{"compound": "BaLaCuSi3", "space_group": "Fmmm", "method": "DFT (r2SCAN)", "PDOS(EF) of barium 5d orbitals per eV per atom of Ba": 0.45, "PDOS(EF) of lanthanum 5d orbitals per eV per atom of La": 1.17, "PDOS(EF) of lanthanum 4f orbitals per eV per atom of La": 0.059, "PDOS(EF) of copper 3d orbitals per eV per atom of Cu": 0.092, "PDOS(EF) of silicon 3p orbitals per eV per atom of Si": 0.20}
{"compound": "ScNb4Te8", "space_group": "P63/mmc", "method": "r²SCAN+rVV10", "PDOS(EF) of scandium 3d orbitals per eV per atom of Sc": 0.30, "PDOS(EF) of niobium 4d orbitals per eV per atom of Nb": 0.95, "PDOS(EF) of tellurium 5s orbitals per eV per atom of Te": 0.008, "PDOS(EF) of tellurium 5p orbitals per eV per atom of Te": 0.11}
{"compound": "Tb11Ni4In9", "space_group": "Cmmm", "method": "DFT (r2SCAN)", "PDOS(EF) of terbium 5d orbitals per eV per atom of Tb": 0.65, "PDOS(EF) of nickel 3d orbitals per eV per atom of Ni": 0.26, "PDOS(EF) of indium 5s orbitals per eV per atom of In": 0.033, "PDOS(EF) of indium 5p orbitals per eV per atom of In": 0.28}
{"compound": "Sc2RuAl", "space_group": "P4/mmm", "method": "DFT (r2SCAN)", "PDOS(EF) of scandium 3d orbitals per eV per atom of Sc": 0.38, "PDOS(EF) of ruthenium 4d orbitals per eV per atom of Ru": 0.19, "PDOS(EF) of aluminum 3p orbitals per eV per atom of Al": 0.31}